Simulation summary

Formula, Symmetry, Case, Theory, Result
Al6SbP2As3(10-10) surface, "P31m, No. 157", 12.0-Å-thick slab, PBEsol, mean NN distance 2.398 Å; extent of the slab's atomic coordinates along the surface normal 10.58 Å; minimum interatomic distance 2.296 Å
AlB5N3P3, "Cm, No. 8", "-2.4% biaxial strain in (001), no Poisson relaxation", PBE+D3(BJ), mean NN distance 1.598 Å; shortest center-to-vertex distance in the B coordination polyhedron 1.393 Å; distance from boron to the furthest atom in its first coordination sphere 1.866 Å
Zn2PI, -, 2D form, PBEsol, mean NN distance 2.395 Å; distance between the outermost atomic planes 3.814 Å; a 4.013 Å; average nearest-neighbor distance at the 3-coordinate I site 2.760 Å
CaCdC2O6, "R-3, No. 148", in the unit cell of CaMgC2O6, PBEsol, mean NN distance 1.469 Å; average nearest-neighbor distance at the 6-coordinate Cd site 2.216 Å